Computed values

Calculations on sigma-dinickel diphosphate in #14 with r2SCAN+U yield a total spin moment of 0.00 μB per formula unit.
Calculations on Sn$_2$AgLi$_2$ in #141 with PBEsol yield a magnetic moment per formula unit of 0.00 μB.
Calculations on GaLa$_2$CsO$_5$ in #140 with HSE06 yield a total magnetic moment of 0.00 μB/formula unit.
With r2SCAN+rVV10, we obtain for GaCa$_2$SeBr$_5$ in #156 a total spin moment of 0.00 μB per formula unit.